LuNi0.5Cr0.5O3 [Pnma], random alloy
functional: r²SCAN+U
average Ni–O bond length: 1.99 Å
average Cr–O bond length: 1.96 Å

Ta2V0.75Co0.25O6 [P42/mnm], random alloy
functional: r²SCAN+U
average V–O bond length: 2.12 Å
average Co–O bond length: 2.12 Å

Mo(Se0.6335Te0.3665)2 [P63/mmc, No. 194], random solid solution
functional: r²SCAN+rVV10
average Mo–Se bond length: 2.54 Å
average Mo–Te bond length: 2.71 Å

GaInSb (Ga content 11.1%) [F-43m, No. 216], random solid solution
functional: r²SCAN+rVV10
average Ga–Sb bond length: 2.68 Å
average In–Sb bond length: 2.82 Å